DFT results

formula & symmetry & method & result \\
\hline
FrBi(SO4)2 & R-3 & r²SCAN & unit cell volume (hexagonal axes) 632.5 Å³; number of formula units Z 3; volume per atom 17.57 Å³ \\
InNaAg2I4 & P2/m & GGA-PBEsol & conventional cell volume 249.5 Å³; number of formula units Z 1; volume per atom 31.19 Å³ \\
Sn2HfSr3O9 & P4/mmm & CHGNet 0.3.0 (machine-learned potential) & unit cell volume (Z = 1) 210.6 Å³ \\
iridium diselenide & Pnma & r2SCANh & unit-cell volume 470.4 Å³; number of formula units Z 8; volume per atom 19.60 Å³ \\
CsAuO & Cmcm & N12 & cell volume V (Z = 4) 375.8 Å³ \\
Zn5MnO6 & P3m1 & GGA-PBE & volume of the unit cell 151.5 Å³; number of atoms in the cell 12; volume per atom 12.62 Å³ \\
CdZnS2 & P-4m2 & GGA-PBEsol & unit-cell volume (4 atoms) 87.24 Å³ \\
rhombohedral Al4C3 & R-3m & GGA-PBEsol & cell volume V (hexagonal axes) 241.2 Å³; number of formula units Z 3 \\
Mg2CoAl & P63/mmc & MS-PBEl & volume of the unit cell (Z = 2) 134.3 Å³ \\
LiAg16Cu7P8S32 & I-4 & r²SCAN & cell volume V (Z = 2) 2561 Å³ \\
MoPAs & C2/m & DFT-LDA & cell volume (Z = 4) 181.8 Å³; volume per atom 15.15 Å³ \\
In2PbO5 & Cmcm & r2SCAN+rVV10 & unit cell volume (32 atoms) 475.5 Å³ \\